Computed values

* Ni3Cs2F8 (C2/m): r²SCAN+U ΔE_hull 50 meV per atom, density 4.43 g cm⁻³